Task: estimate the GGA-PBE result for NiFe [P-6m2].
Answer: total magnetic moment 3.21 μB per formula unit

Q: What does r²SCAN give for Se₄Ta₂Ti [#12]?
A: The magnetic moment is 1.31 μB/formula unit.